Cu3Au-type HfIr₃ / DFT (PBE) / unit cell volume (Z = 1) 62.46 Å³
NaFeGa₄O₈ (space group Pm) / r2SCAN+U / unit-cell volume (56 atoms) 598.1 Å³
HoTeH (space group P6̄m2) / DFT (PBEsol) (remark: not the ground state) / volume of the unit cell 55.56 Å³ / number of atoms in the cell 3
CuGeSiP3 (space group Cc) / DFT (PBEsol) / volume of the unit cell (24 atoms) 442.6 Å³
Sb₃Se₂ (space group R3̄m) / DFT (PBEsol) / unit-cell volume (hexagonal axes, Z = 3) 403.8 Å³ / volume per atom 26.92 Å³
Hf4N3O (space group Cmmm) / r2SCAN+SOC / unit cell volume 186.3 Å³ / number of atoms in the cell 16 / volume per atom 11.65 Å³
BiSb₃S₈ (space group Cm) / rev-vdW-DF2 / unit cell volume 565.1 Å³ / number of formula units Z 2
Cs2US2Br4 (space group C2/m) / r2SCAN+rVV10 / unit cell volume 612.4 Å³ / number of formula units Z 2
Co₃Ni₂ (space group R3̄m) / r2SCAN meta-GGA / volume of the conventional unit cell (hexagonal axes) 159.8 Å³ / number of formula units Z 3
CaPd₂PtO₆ (space group Cmmm) / r2SCAN meta-GGA / volume of the conventional unit cell (Z = 2) 234.6 Å³
Ca₅ZnO₆ (space group P6̄m2) / DFT (PBE) / conventional cell volume 191.2 Å³ / number of formula units Z 1
Hf₃VC₄ (space group Pm3̄m) / r2SCAN meta-GGA / unit-cell volume 93.30 Å³ / number of atoms in the cell 8
Mo₄Fe (space group I4/m) / DFT (PBEsol) / cell volume 145.4 Å³ / number of formula units Z 2
Tl₂O₃ (space group Ia3̄) / AM05 / unit cell volume 1199 Å³ / number of formula units Z 16 / volume per atom 14.99 Å³
Mg6TeSe5 (space group C2/m) / HSE12 / conventional cell volume (Z = 2) 511.3 Å³
BeZnCd₄S₆ (space group Cm) / DFT (PBEsol) / unit-cell volume 517.4 Å³ / number of atoms in the cell 24 / volume per atom 21.56 Å³
Zn₄GeTeSe₄ (space group I4/m) / DFT (PBEsol) / unit-cell volume 394.9 Å³ / number of formula units Z 2
SnGe₅C₂ (space group Pmm2) / r2SCAN meta-GGA / conventional cell volume 145.4 Å³ / number of formula units Z 1
β-Hg / r2SCAN meta-GGA (remark: doubtful: it relaxed to a cell whose proportions differ from the given one's by over 8%) / volume of the unit cell 54.99 Å³ / number of atoms in the cell 2
Cs₃Rb₅Se₄ (space group Pm) / DFT (PBEsol) / cell volume 479.2 Å³ / number of formula units Z 1
GdCu₂O₄ (space group I4₁/a) / r2SCAN meta-GGA / conventional cell volume 311.4 Å³ / number of formula units Z 4
MgTe (space group P4/nmm) / r2SCAN+rVV10 / volume of the unit cell 125.7 Å³ / number of formula units Z 2
BaSrNb₂O₆ (space group Fm3̄m) / MACE-MPA-0 (machine-learned potential) / unit-cell volume 557.4 Å³ / number of formula units Z 4
SnSiS₂Te₂ (space group P2₁) / r2SCAN+D3(BJ) / cell volume V 381.8 Å³ / number of formula units Z 2